{"compound": "Nb₅As₂P₃", "space_group": "P6̄m2, no. 187", "method": "r2SCAN", "D_calc [g/cm^3]": 7.063, "average distance from each atom to its closest neighbor [Å]": 2.560, "cell parameter a [Å]": 3.369, "cell parameter along the c axis [Å]": 16.92, "⟨d⟩ from the Nb site to its 6 NNs [Å]": 2.578}
{"compound": "Pd₄Au₃Bi", "space_group": "I4/mmm, no. 139", "method": "r2SCAN", "remark": "elastically unstable", "D_calc [g/cm^3]": 14.8}
{"compound": "Sb₂InGaS₆", "space_group": "R3, no. 146", "method": "r2SCAN", "D_calc [g/cm^3]": 4.303, "average distance from each atom to its closest neighbor [Å]": 2.478, "cell parameter a [Å]": 6.820, "cell parameter along the c axis [Å]": 17.83, "mean separation ⟨d⟩ between indium and its 6 closest neighbors [Å]": 2.656, "mean separation ⟨d⟩ between gallium and its 6 closest neighbors [Å]": 2.521}
{"compound": "LaCa", "space_group": "R3̄m, no. 166", "method": "r2SCAN", "D_calc [g/cm^3]": 3.728, "average distance from each atom to its closest neighbor [Å]": 3.787, "cell parameter a [Å]": 3.787, "cell parameter along the c axis [Å]": 19.26, "⟨d⟩ from the La site to its 12 NNs [Å]": 3.835}